Simulation summary

With DFT-r2SCAN, we obtain for HfTiAs2Te2 in Imm2 (remark: metallic, and in good metals electrons carry most of the heat) a B/G ratio of 1.30, a v_l of 4.62 km/s, a transverse sound velocity of 2.84 km/s, a Debye velocity of 3.14 km/s, a Debye temperature θ_D of 336 K and an amorphous limit of the lattice thermal conductivity of 0.74 W/mK.

With DFT-PBEsol, we obtain for VNbMoP3 in R3 (under biaxial strain of -1.6% in the (0001) plane) a lowest q = 0 optical phonon frequency ν_opt (minus sign if imaginary) of 210.8 cm^-1.

With DFT-r2SCAN, we obtain for Ti2InC in R-3m a plasma frequency of 3.67 eV, a root-mean-square Fermi velocity of 4.97 ×10⁵ m/s, a ρ_0λ product of 18.5 ×10⁻¹⁶ Ω m², an ω_p,min of 2.15 eV, an ω_p,max of 4.23 eV and a ρ × λ (best axis) of 13.8 ×10⁻¹⁶ Ω m².

With DFT (LDA), we obtain for Rb2NbSeCl5 in I4mm (remark: doubtful: it includes the strain energy of another functional's geometry) an enthalpy of formation of -1.67 eV per atom.

Calculations on TiRuSi(101) in Pnma (terminated by Si over Ti) with DFT-r2SCAN yield a workfunction of 4.01 eV.

Calculations on iridium-193 Mössbauer spectra of Sr2LaIrO6 in C2/m with DFT-r2SCAN yield an Ir IS vs. Ir metal of -0.02 mm/s.

Calculations on Pt3Au3Te8 in R-3m with r2SCAN+rVV10 yield a resistivity–mean free path product along the worst axis of 32.9 ×10⁻¹⁶ Ω m².

Calculations on V on Si's site in 4H-SiC in P63mc (site 2a at 0 0 0) with DFT-HSE06 yield an emission FWHM at 300 K for hole capture in charge state -1 of 0.43 eV.

With DFT-r2SCAN, we obtain for GdNiSb in F-43m a mean Bader basin volume V_Bader of Gd of 17.7 Å^3, a mean Bader basin volume V_Bader of Ni of 16.6 Å^3 and a mean Bader basin volume V_Bader of Sb of 30.5 Å^3.

Calculations on Nd3Cu4Ge4 in Immm with DFT-r2SCAN yield an average net Bader charge per Nd atom of 1.50 e, an average net Bader charge per Cu atom of -0.21 e and an average net Bader charge per Ge atom of -0.91 e.

With r2SCAN+rVV10, we obtain for Imma Ca3GeO(001) on F-43m CdTe(110) an ideal work of separation of 1.21 J m⁻², a d_min (film–substrate) of 2.72 Å and a potential step due to the interface dipole of -2.02 eV.

With DFT-r2SCAN, we obtain for SrCa2MgRh in P4/mmm a V/N of 32.1 Å3/atom.

With r2SCAN+rVV10, we obtain for BiSbO3 in Pnnm a B/G ratio of 2.19, a v_l of 2.85 km/s, a transverse sound velocity of 1.52 km/s, a Debye velocity of 1.70 km/s, a Debye temperature θ_D of 195 K and an amorphous limit of the lattice thermal conductivity of 0.49 W/mK.

Calculations on a Be-site vacancy in ordered BeTe0.5Se0.5 in I-42d with r2SCAN with HSE06 band edges (remark: further charges may be stable) yield an emission bandwidth at 300 K for electron capture by a center of charge -1 of 0.28 eV.

Calculations on hole transport in BeSe in P4_2/mnm with r2SCAN + SOC yield a 600 K Seebeck coefficient when doped to 1e+18 carriers per cubic centimeter of 609 μV K⁻¹, a 600 K Seebeck coefficient when doped to 1e+19 carriers per cubic centimeter of 412 μV K⁻¹, a 600 K Seebeck coefficient when doped to 1e+20 carriers per cubic centimeter of 226 μV K⁻¹ and a 600 K Seebeck coefficient when doped to 1e+21 carriers per cubic centimeter of 87 μV K⁻¹.

Calculations on CaNiPd in Imma with MS-PBEl yield a N(E) within ~0.2 eV of E_F of 0.762 states/eV per atom.

With r2SCAN+rVV10, we obtain for a-Al0.55Ca0.26Si0.19O1.47 (remark: a learned potential made the glass) a vibrational specific heat (harmonic, T = 500 K) of 0.953 kJ/(kg K) and a vibrational specific heat (harmonic, T = 600 K) of 1.00 kJ/(kg K).

With DFT-r2SCAN, we obtain for Cd2NF in I4_1/amd a V/N of 14.7 Å3/atom.

Calculations on In4AlNSb4 in R3m with rMS-RPBEl (remark: doubtful: it includes the strain energy of another functional's geometry) yield an enthalpy of formation of 0.22 eV per atom.

With DFT-r2SCAN, we obtain for HfTiSn in P-62m a bare intraband plasma frequency ħω_p of 2.54 eV, a minimum unscreened ħω_p over polarizations of 1.58 eV, an energy of the lowest-lying plasmon of 16.63 eV, a plasmonic FOM (−Re ε/Im ε) at 633 nm of 0.30, a solar absorptivity of the opaque material of 46 % and a visible transmittance T_vis at a film thickness of 10 nm of 35 %.

With r2SCAN+D3(BJ), we obtain for N replacing O in Pd2OCl2 in I4_1/amd (25% N-doped) (remark: doubtful: the moment doesn't fit the electron count, so bands are partly filled on this k-mesh) a total magnetization of the cell of 0.559 μ_B and a maximum site-projected spin moment of 0.066 μ_B.

With DFT-r2SCAN, we obtain for LaYMn4Si4 in P4/mmm an enthalpy of formation of -0.62 eV per atom.

Calculations on C15H14N2OS in P-1 with r2SCAN+rVV10 yield a closest H–N contact distance of 1.02 Å, a closest C–H contact distance of 1.08 Å, a closest C–O contact distance of 1.22 Å, a closest C–N contact distance of 1.34 Å, a minimum C–C interatomic distance of 1.39 Å and a closest C–S contact distance of 1.68 Å.

With DFT-r2SCAN, we obtain for BaAuGe in P6_3/mmc a hyperbolic window width of 0.35 eV and a ⟨ε_2^inter⟩ (800–2500 nm) of 12.

Calculations on Mo2PtCu in Pmm2 with DFT-PBEsol yield a lowest q = 0 optical phonon frequency ν_opt (minus sign if imaginary) of 91.42 cm^-1.

Calculations on MgZr2 in I4/mmm with DFT-r2SCAN yield a per-atom electron population of the occupied Zr(4d) states of 3.2 and an occupied Zr 4d band centre relative to E_F of -1.38 eV.

With r2SCAN+DMFT on the frontier bands at 600 K, paramagnetic, we obtain for NaV2O4 in C2/c a paramagnetic band gap from DMFT on the frontier bands of 0.0 eV and a long-lived μ_loc (DMFT, frontier bands) of 1.3 μ_B.

Calculations on Ca5GeSe6 in C2/m with r2SCAN+rVV10 yield a band gap pressure coefficient of -65.7 meV/GPa, a computed derivative of the band gap with respect to ln V of 3.63 eV, a computed direct band gap deformation potential ∂E_g,dir/∂ln V of 3.33 eV and a bulk modulus of elasticity of 55.2 GPa.

With r2SCAN+rVV10, we obtain for TaSe3 in P21/m a L* value of 66, a CIELAB a* of 5, a b* value of 7 and a C* value in CIELAB color space of 9.

Calculations on Y5ZrSb6 in C2/m with r2SCAN+rVV10 yield a plasma frequency of 2.98 eV, a root-mean-square Fermi velocity of 6.59 ×10⁵ m/s, a ρ_0λ product of 37.2 ×10⁻¹⁶ Ω m², an ω_p,min of 2.90 eV, an ω_p,max of 3.08 eV and a ρ × λ (best axis) of 34.5 ×10⁻¹⁶ Ω m².

Calculations on Ag6Mo2O7ClF3 in P3m1 with DFT-r2SCAN yield an electron–LO-phonon coupling constant α_e of 2.60, a stabilisation energy of the electron polaron of 86 meV, a polaron effective mass m*_p (electron) of 1.4 m0, a hole Fröhlich coupling constant of 4.02, a hole polaron binding energy of 136 meV and a m_pol (holes) of 5.0 m0.

Calculations on Cl replacing O in Ni2Sc2O7 in Fd-3m (site (0.34, 0.12, 0.12), multiplicity 48, Wyckoff letter f) with r2SCAN with HSE06 band edges (remark: further charges may be stable) yield an E(+/0) - E_VBM of 1.97 eV and an E_CBM - E(+/0) of 0.03 eV.